Simulation summary

With r²SCAN, we obtain for LiScSi2O6 in C2/c (remark: has imaginary modes; without LO-TO splitting) an ω_max(Γ) of 1084 cm-1.
With r²SCAN, we obtain for ordered TiGe1.5Si0.5 in Pmma (remark: without LO-TO splitting) an ω_max(Γ) of 304 cm-1.
With r²SCAN, we obtain for Al2Co2Si in P-3m1 (remark: without LO-TO splitting) an ω_max(Γ) of 399 cm-1.
Calculations on Al2CaO4 in P6322 with GGA-PBEsol (remark: without LO-TO splitting) yield an ω_max(Γ) of 1063 cm-1.